Compound, Symmetry, Method, "Unit cell volume (hexagonal axes, 12 atoms) [Å³]"
rhombohedral SrCaSSe, R3m, DFT (LDA), 300.6